Computed values

LAK predicts that SnHfO4 (R-3m) has a unit cell volume (hexagonal axes, Z = 3) of 197.8 Å³.

MACE-MPA-0 (machine-learned potential) gives GaInSb2 (P3m1) a unit cell volume of 131.6 Å³ and a number of formula units Z of 1.